Crystal	Space group	System	Method	Result
Zr₂Pt₃Se₁₀	C2/m	two-dimensional structure, 1 monolayer	r2SCAN+D3(BJ)	energy of formation -0.77 eV per atom
Ca₃GeN₃	R-3	(0001) surface, terminated by 3 Ca, with GeN₃ beneath, from the bulk band edges	DFT-HSE06	surface electron affinity 1.20 eV
Tl₃VSe₄	I-43m	-	r2SCAN+rVV10	density 7.05 g/cm³; energy above competing phases -47 meV/atom; cohesive energy 3.48 eV/atom
Ca3BCNCl2	Pnma	-	DFT-r2SCAN	isochoric specific heat at 298 K 0.707 J/(g K)